{"formula": "Sr3B6O11F2", "sg": "P2_1", "case": "electron carriers", "xc": "r2SCAN + spin-orbit coupling", "Seebeck coefficient at 900 K and a carrier concentration of 1e+18 cm⁻³ [μV/K]": -576, "Seebeck coefficient at 900 K and a carrier concentration of 1e+19 cm⁻³ [μV/K]": -378, "Seebeck coefficient at 900 K and a carrier concentration of 1e+20 cm⁻³ [μV/K]": -191}
{"formula": "SrAl2S4", "sg": "Cccm", "case": "holes", "xc": "r2SCAN + spin-orbit coupling", "Seebeck coefficient at 900 K and a carrier concentration of 1e+18 cm⁻³ [μV/K]": 767, "Seebeck coefficient at 900 K and a carrier concentration of 1e+19 cm⁻³ [μV/K]": 568, "Seebeck coefficient at 900 K and a carrier concentration of 1e+20 cm⁻³ [μV/K]": 370, "Seebeck coefficient at 900 K and a carrier concentration of 1e+21 cm⁻³ [μV/K]": 176}